Al2GeTe in I-42d, no. 122 by r²SCAN+rVV10 => volume of the unit cell 423.8 Å³, number of atoms in the cell 16
Ta2VB4 in Immm, no. 71 by r2SCAN => volume of the unit cell (Z = 2) 137.3 Å³, volume per atom 9.810 Å³
NaAcI4 in C2/m, no. 12 by r²SCAN+rVV10 => volume of the unit cell (12 atoms) 530.2 Å³
Mn5Ir2 in C2/m, no. 12 by r2SCAN => volume of the unit cell 195.6 Å³, number of formula units Z 2
Rb3KBa4Ti4Nb4O24 in R3m, no. 160 by PBEsol => volume of the unit cell (hexagonal axes) 1556 Å³, number of formula units Z 3, volume per atom 12.97 Å³
tetragonal CsPb2Br5 in I4/mcm, no. 140 by r²SCANh => volume of the unit cell (32 atoms) 1128 Å³
ScCoSi in P4/nmm, no. 129 by optB88-vdW+U => volume of the unit cell (Z = 2) 90.86 Å³, volume per atom 15.14 Å³
δ′-LiAl3 in Pm-3m, no. 221 by PET-MAD-S 1.6 (machine-learned potential) => volume of the unit cell (4 atoms) 64.00 Å³